Simulation summary

| Crystal | Space group | System | Method | Remark | Surface electron affinity [eV] |
|---|---|---|---|---|---|
| Sr2MnGe2O7 | P-421m | (101) surface, ending in O (out of GeO2) over Sr, O, GeO (out of GeO2) and O, from the bulk band edges | HSE06 | - | 2.1 |
| Hf$_{3}$S$_{2}$Se$_{2}$Te$_{2}$ | C2 | 2D sheet, 2 ML | LDA | - | 5.3 |
| CoSeBr | C2/m | sheet, 2 layers | HISS | - | 4.3 |
| BiS$_{2}$ (101) | P2$_{1}$ | S termination above Bi, from the bulk band edges | r2SCAN+rVV10 | - | 4.2 |
| Sr$_{3}$CoRuO$_{6}$ (110) | C2/c | Sr termination above O, from the bulk band edges | r2SCAN+U | - | 2.0 |
| Ag$_{2}$In$_{2}$Te$_{3}$S (001) | C2 | half a layer of Te termination above Ag, from the bulk band edges | r2SCAN+rVV10 | - | 4.9 |
| Sr7CaPt2O12 | R32 | (10-11) surface, ending in Sr over O, from the bulk band edges | HSE06 | - | 0.6 |
| PrMoO4Br | P-1 | (001) surface, ending in O over Br and Mo, from the bulk band edges | HSE06 | 4f levels left out | 4.9 |
| Nd$_{3}$BeCrS$_{7}$ (10$\bar{1}$0) | P6$_{3}$ | Nd termination above S, S and BeS, from the bulk band edges | r2SCAN | 4f levels left out | 1.3 |
| Ag$_{2}$MgSnS$_{4}$ (112) | I$\bar{4}$ | half a layer of S termination above 2 S and Ag$_{2}$MgSn, from the bulk band edges | r2SCAN | - | 5.2 |
| Ba$_{4}$Zr$_{3}$TiO$_{12}$ (101) | P4/mmm | half a layer of BaO termination above ZrO$_{2}$ and BaO, from the bulk band edges | HSE06 | - | 1.9 |
| In2Al2NP3 | P3m1 | (11-20) surface, 7.7 Å film | mTASK | - | 3.4 |
| Ag$_{2}$InBS$_{4}$ (102) | I$\bar{4}$ | S termination above Ag$_{2}$InBS$_{2}$, from the bulk band edges | HSE06 | - | 4.2 |
| AgVF6 | P42/mcm | (102) surface, ending in F over F and F, from the bulk band edges | HSE06 | - | 6.7 |
| corundum-type Mg4Ta2O9 | P-3c1 | (10-11) surface, ending in O (out of 3 O) over Mg (out of Mg2Ta), O (out of 3 O), 2 O (out of 3 O), MgTa (out of Mg2Ta), 2 O (out of 3 O) and Mg2Ta, from the bulk band edges | r2SCAN | - | 2.3 |
| SrGa$_{2}$S$_{4}$ (011) | Cccm | 2 S termination above Ga, from the bulk band edges | r2SCAN | - | 3.5 |